ScTiCu (space group P4/nmm)
functional: PBEsol
density of states within about 0.2 eV of the Fermi level: 1.252 states/eV per atom

NbW$_{2}$Mo$_{8}$ (space group C2/m), (100)-oriented surface, 5.6 Å thick film
functional: HSE06
density of states within about 0.2 eV of the Fermi level: 0.776 states/eV per atom

Fe$_{8}$Al (space group I4/mmm)
functional: PBEsol
density of states within about 0.2 eV of the Fermi level: 0.966 states/eV per atom
largest spin moment on one atom: 2.192 μB

V$_{2}$CoSi$_{2}$ (space group Immm)
functional: HSE06
density of states within about 0.2 eV of the Fermi level: 0.469 states/eV per atom

Cu$_{6}$GaGe (space group P$\bar{6}$m2), same cell size and shape as Cu$_{6}$SnGe
functional: r2SCAN
density of states within about 0.2 eV of the Fermi level: 0.318 states/eV per atom

Pt$_{2}$Cu$_{3}$ (space group R$\bar{3}$m), +1.2% (0001) biaxial strain
functional: r2SCAN+D3(BJ)
density of states within about 0.2 eV of the Fermi level: 0.363 states/eV per atom
energy relative to the unstrained cell: 4.298 meV/atom
mean in-plane stress, positive in tension: 4.257 GPa

Fe$_{2}$CoPt$_{2}$Ni (space group P4mm)
functional: r2SCAN
density of states within about 0.2 eV of the Fermi level: 0.832 states/eV per atom
spin polarisation near the Fermi level: -66.44 %
largest spin moment on one atom: 3.243 μB

LiFeSe$_{2}$ (space group I4$_{1}$/amd)
functional: PBEsol
density of states within about 0.2 eV of the Fermi level: 0.969 states/eV per atom
spin polarisation near the Fermi level: -68.65 %
largest spin moment on one atom: 2.405 μB

V$_{2}$InGe (space group P4/mmm)
functional: r2SCAN
density of states within about 0.2 eV of the Fermi level: 0.709 states/eV per atom
mean Fermi velocity: 3.861 10⁵ m/s

LiCu$_{3}$ (space group Pm$\bar{3}$m)
functional: LDA
remark: doubtful: the k-mesh, or the interpolation on it, may be too coarse
density of states within about 0.2 eV of the Fermi level: 0.346 states/eV per atom
mean Fermi velocity: 7.511 10⁵ m/s

NbMo$_{3}$ (space group Immm)
functional: PBEsol
density of states within about 0.2 eV of the Fermi level: 0.497 states/eV per atom
shear modulus (Hill average): 112.7 GPa
Young's modulus (Hill average): 294.8 GPa
Poisson's ratio (Hill average): 0.308
longitudinal speed of sound in a polycrystal: 6.371 km/s
transverse speed of sound in a polycrystal: 3.357 km/s

LaZrNi$_{2}$Ge$_{2}$ (space group P$\bar{3}$m1), (11$\bar{2}$0)-oriented surface, 8.3 Å thick film
functional: HSE06
density of states within about 0.2 eV of the Fermi level: 0.301 states/eV per atom